Calculated properties

| Formula | Theory | Remark | Result |
|---|---|---|---|
| Pnma LaYO3(001) on F-43m ZnTe(110) | r²SCAN+rVV10 with HSE06 band edges | - | VBO (LaYO₃ relative to ZnTe) -2.01 eV; CBO (LaYO₃ relative to ZnTe) 2.31 eV |
| IrF₃(112̄0) [R3̄c] on a TiO₂(100) [P4₂/mnm] substrate | r²SCAN+rVV10 with HSE06 band edges | - | VBO (IrF₃ relative to TiO₂) 1.47 eV; CBO (IrF₃ relative to TiO₂) 1.33 eV |
| Ca₂Sn(001) [Pnma] on a SrO(100) [Fm3̄m] substrate | r²SCAN+rVV10 with HSE06 band edges | - | VBO (Ca₂Sn relative to SrO) 4.26 eV; CBO (Ca₂Sn relative to SrO) -0.140 eV |
| BaTiF₆(011̄2) [R3̄m] on an AlF₃(011̄2) [R3̄c] substrate | r²SCAN+rVV10 with HSE06 band edges | - | VBO (BaTiF₆ relative to AlF₃) 0.58 eV; CBO (BaTiF₆ relative to AlF₃) -3.53 eV |
| CsF(100) [Fm3̄m] on an Y₂O₃(110) [Ia3̄] substrate | r²SCAN+rVV10 with HSE06 band edges | - | VBO (CsF relative to Y₂O₃) -2.13 eV; CBO (CsF relative to Y₂O₃) -0.46 eV |
| R-3m KHoS2(10-14) on P63/mmc MoSe2(0001) | r²SCAN+rVV10 with HSE06 band edges | 4f levels left out | VBO (KHoS₂ relative to MoSe₂) -0.222 eV; CBO (KHoS₂ relative to MoSe₂) 1.56 eV |
| I-42d ZnSnAs2(110) on F-43m AlAs(110) | r²SCAN+rVV10 with dielectric-dependent hybrid r²SCAN band edges | not checked against measurements | VBO (ZnSnAs₂ relative to AlAs) 0.78 eV; CBO (ZnSnAs₂ relative to AlAs) -0.84 eV |
| InGaAs₂(100) [P4̄m2] [zincblende (110)] on a ZnTe(110) [F4̄3m] substrate | r²SCAN+rVV10 | not checked against measurements | VBO (InGaAs₂ relative to ZnTe) 0.07 eV; CBO (InGaAs₂ relative to ZnTe) -1.27 eV |
| Fm-3m PbSe(100) on R-3m Ca2AsI(10-14), fit 2 | r²SCAN+rVV10 with HSE06 band edges | - | VBO (PbSe relative to Ca₂AsI) 0.338 eV; CBO (PbSe relative to Ca₂AsI) -1.46 eV |
| SrZn₂As₂(101̄1) [P3̄m1] on a SrAs(101̄0) [P6̄2m] substrate | r²SCAN+rVV10 with HSE06 band edges | - | VBO (SrZn₂As₂ relative to SrAs) -0.04 eV; CBO (SrZn₂As₂ relative to SrAs) 0.47 eV |
| GeTe(100) [Fm3̄m] on a CaZn₂As₂(0001) [P3̄m1] substrate, lattice match 2 | r²SCAN+rVV10 with HSE06 band edges | - | VBO (GeTe relative to CaZn₂As₂) 0.268 eV; CBO (GeTe relative to CaZn₂As₂) -0.664 eV |
| Pr₂O₂S(0001) [P3̄m1] on a Ta₃N₅(001) [Cmcm] substrate | r²SCAN+rVV10 with HSE06 band edges | 4f levels left out | VBO (Pr₂O₂S relative to Ta₃N₅) -0.554 eV; CBO (Pr₂O₂S relative to Ta₃N₅) 1.09 eV |
| SrF₂(111) [Fm3̄m] on an InSe(0001) [P6₃/mmc] substrate | r²SCAN+rVV10 with HSE06 band edges | - | VBO (SrF₂ relative to InSe) -3.86 eV; CBO (SrF₂ relative to InSe) 4.09 eV |
| Pnma GdScO3(100) on Pnma NaMgF3(001) | r²SCAN+rVV10 with HSE06 band edges | 4f levels left out | VBO (GdScO₃ relative to NaMgF₃) 3.62 eV; CBO (GdScO₃ relative to NaMgF₃) 0.29 eV |
| Cu₃TaTe₄(110) [P4̄3m] on a TiNiSn(110) [F4̄3m] substrate | r²SCAN+rVV10 with HSE06 band edges | - | VBO (Cu₃TaTe₄ relative to TiNiSn) -0.208 eV; CBO (Cu₃TaTe₄ relative to TiNiSn) 0.830 eV |
| Pb₃O₄(100) [Pbam] on a SiGe(110) [F4̄3m] substrate | r²SCAN+rVV10 with HSE06 band edges | - | VBO (Pb₃O₄ relative to SiGe) -1.31 eV; CBO (Pb₃O₄ relative to SiGe) -0.57 eV |